Q: What does r2SCAN + spin-orbit coupling give for mobile electrons in CuCl-IV (remark: The undoped crystal's own electrons and holes change the coefficient by 10 μV/K or more up to 10¹⁸ per cm³ at 900 K, and the second set's often at heavier doping and lower temperature too. Those values hang on the gap, and on giving electrons and holes the same relaxation time. r2SCAN usually makes a gap too narrow. HSE06 gives these bands a gap of 2.13 eV)?
A: The Seebeck coefficient (1e+18 cm⁻³ doping, 900 K) is -402 μV/K, the Seebeck coefficient (1e+19 cm⁻³ doping, 900 K) is -281 μV/K and the Seebeck coefficient (1e+20 cm⁻³ doping, 900 K) is -116 μV/K.

Q: What does HSE06 + spin-orbit coupling give for mobile electrons in TaAg3Ca2O6 in C2/m?
A: The Seebeck coefficient (1e+18 cm⁻³ doping, 900 K) is -594 μV/K, the Seebeck coefficient (1e+19 cm⁻³ doping, 900 K) is -397 μV/K, the Seebeck coefficient (1e+20 cm⁻³ doping, 900 K) is -209 μV/K and the Seebeck coefficient (1e+21 cm⁻³ doping, 900 K) is -89 μV/K.

Task: estimate the HSE06 + spin-orbit coupling result for electrons in MgAl2Se4 in R-3m.
Answer: Seebeck coefficient (1e+18 cm⁻³ doping, 900 K) -517 μV/K, Seebeck coefficient (1e+19 cm⁻³ doping, 900 K) -332 μV/K, Seebeck coefficient (1e+20 cm⁻³ doping, 900 K) -216 μV/K and Seebeck coefficient (1e+21 cm⁻³ doping, 900 K) -126 μV/K

Task: estimate the r2SCAN + spin-orbit coupling result for electrons in beta-Li2TiO3 in C2/c.
Answer: Seebeck coefficient (1e+18 cm⁻³ doping, 900 K) -831 μV/K, Seebeck coefficient (1e+19 cm⁻³ doping, 900 K) -633 μV/K, Seebeck coefficient (1e+20 cm⁻³ doping, 900 K) -435 μV/K and Seebeck coefficient (1e+21 cm⁻³ doping, 900 K) -242 μV/K

Task: estimate the HSE06 + spin-orbit coupling result for hole-type charge carriers in CuAu-I ordered GaInAs2.
Answer: Seebeck coefficient (1e+18 cm⁻³ doping, 900 K) 366 μV/K, Seebeck coefficient (1e+19 cm⁻³ doping, 900 K) 409 μV/K, Seebeck coefficient (1e+20 cm⁻³ doping, 900 K) 231 μV/K and Seebeck coefficient (1e+21 cm⁻³ doping, 900 K) 101 μV/K

Task: estimate the HSE06 + spin-orbit coupling result for holes in TlAgSe in Pnma.
Answer: Seebeck coefficient (1e+18 cm⁻³ doping, 900 K) 563 μV/K, Seebeck coefficient (1e+19 cm⁻³ doping, 900 K) 510 μV/K, Seebeck coefficient (1e+20 cm⁻³ doping, 900 K) 317 μV/K and Seebeck coefficient (1e+21 cm⁻³ doping, 900 K) 145 μV/K

Q: What does r2SCAN + spin-orbit coupling give for mobile electrons in ScYLa2S6 in P21/c?
A: The Seebeck coefficient (1e+18 cm⁻³ doping, 900 K) is -772 μV/K, the Seebeck coefficient (1e+19 cm⁻³ doping, 900 K) is -574 μV/K, the Seebeck coefficient (1e+20 cm⁻³ doping, 900 K) is -377 μV/K and the Seebeck coefficient (1e+21 cm⁻³ doping, 900 K) is -191 μV/K.

Q: What does HSE06 + spin-orbit coupling give for holes in GeSeS in Pmm2?
A: The Seebeck coefficient (1e+18 cm⁻³ doping, 900 K) is 464 μV/K, the Seebeck coefficient (1e+19 cm⁻³ doping, 900 K) is 490 μV/K, the Seebeck coefficient (1e+20 cm⁻³ doping, 900 K) is 296 μV/K and the Seebeck coefficient (1e+21 cm⁻³ doping, 900 K) is 109 μV/K.

Task: estimate the r2SCAN + spin-orbit coupling result for hole-type charge carriers in Al2MgS4 in R-3m.
Answer: Seebeck coefficient (1e+18 cm⁻³ doping, 900 K) 762 μV/K, Seebeck coefficient (1e+19 cm⁻³ doping, 900 K) 564 μV/K, Seebeck coefficient (1e+20 cm⁻³ doping, 900 K) 366 μV/K and Seebeck coefficient (1e+21 cm⁻³ doping, 900 K) 169 μV/K

Q: What does HSE06 + spin-orbit coupling give for holes in BaNiC2 in Amm2?
A: The Seebeck coefficient (1e+18 cm⁻³ doping, 900 K) is 144 μV/K, the Seebeck coefficient (1e+19 cm⁻³ doping, 900 K) is 432 μV/K, the Seebeck coefficient (1e+20 cm⁻³ doping, 900 K) is 291 μV/K and the Seebeck coefficient (1e+21 cm⁻³ doping, 900 K) is 137 μV/K.

Q: What does HSE06 + spin-orbit coupling give for electrons in SrTiSi2O7 in Cmcm?
A: The Seebeck coefficient (1e+18 cm⁻³ doping, 900 K) is -803 μV/K, the Seebeck coefficient (1e+19 cm⁻³ doping, 900 K) is -604 μV/K, the Seebeck coefficient (1e+20 cm⁻³ doping, 900 K) is -406 μV/K and the Seebeck coefficient (1e+21 cm⁻³ doping, 900 K) is -204 μV/K.

Task: estimate the r2SCAN + spin-orbit coupling result for holes in Hg3O2Cl2 in P21/c (remark: The undoped crystal's own electrons and holes change the coefficient by 10 μV/K or more up to 10¹⁹ per cm³ at 600 K and up to 10²⁰ at 900 K, and the second set's often at heavier doping and lower temperature too. Those values, of which some even have their sign reversed, hang on the gap, and on giving electrons and holes the same relaxation time. r2SCAN usually makes a gap too narrow. HSE06 gives these bands a gap of 1.29 eV).
Answer: Seebeck coefficient (1e+18 cm⁻³ doping, 900 K) -244 μV/K, Seebeck coefficient (1e+19 cm⁻³ doping, 900 K) -99 μV/K, Seebeck coefficient (1e+20 cm⁻³ doping, 900 K) 368 μV/K and Seebeck coefficient (1e+21 cm⁻³ doping, 900 K) 206 μV/K

Task: estimate the r2SCAN + spin-orbit coupling result for mobile electrons in SrCa6O17P4 in R-3m.
Answer: Seebeck coefficient (1e+18 cm⁻³ doping, 900 K) -575 μV/K, Seebeck coefficient (1e+19 cm⁻³ doping, 900 K) -378 μV/K, Seebeck coefficient (1e+20 cm⁻³ doping, 900 K) -190 μV/K and Seebeck coefficient (1e+21 cm⁻³ doping, 900 K) -50 μV/K

Q: What does HSE06 + spin-orbit coupling give for hole-type charge carriers in Y6SeO12 in R-3?
A: The Seebeck coefficient (1e+18 cm⁻³ doping, 900 K) is 852 μV/K, the Seebeck coefficient (1e+19 cm⁻³ doping, 900 K) is 654 μV/K, the Seebeck coefficient (1e+20 cm⁻³ doping, 900 K) is 456 μV/K and the Seebeck coefficient (1e+21 cm⁻³ doping, 900 K) is 257 μV/K.

Task: estimate the r2SCAN + spin-orbit coupling result for hole-type charge carriers in Zn4O3S in I-42m.
Answer: Seebeck coefficient (1e+18 cm⁻³ doping, 900 K) 811 μV/K, Seebeck coefficient (1e+19 cm⁻³ doping, 900 K) 619 μV/K, Seebeck coefficient (1e+20 cm⁻³ doping, 900 K) 422 μV/K and Seebeck coefficient (1e+21 cm⁻³ doping, 900 K) 229 μV/K

Task: estimate the r2SCAN + spin-orbit coupling result for hole-type charge carriers in Pt4Ti3Sb4 in I-42m (remark: The undoped crystal's own electrons and holes change the coefficient by 10 μV/K or more up to 10¹⁹ per cm³ at 900 K, and the second set's often at heavier doping and lower temperature too. Those values hang on the gap, and on giving electrons and holes the same relaxation time. HSE06 gives these bands a gap of 1.37 eV).
Answer: Seebeck coefficient (1e+18 cm⁻³ doping, 900 K) 222 μV/K, Seebeck coefficient (1e+19 cm⁻³ doping, 900 K) 536 μV/K, Seebeck coefficient (1e+20 cm⁻³ doping, 900 K) 382 μV/K and Seebeck coefficient (1e+21 cm⁻³ doping, 900 K) 190 μV/K